Simulation summary

SrInF5 in C2/c, monoclinic
functional: DFT-r2SCAN
formation energy per atom: -3.45 eV atom⁻¹

MnPd14Ag in P4/mmm, tetragonal
functional: DFT-r2SCAN
Mn local moment: 4.22 μB

Zr3Ti2In3 in P6_3/mcm, hexagonal
functional: DFT-r2SCAN
Zr local moment: 0.03 μB
Ti local moment: 0.70 μB

CuZr2S4 in Fd-3m, cubic
functional: DFT-r2SCAN
V/N: 20.1 Å^3/atom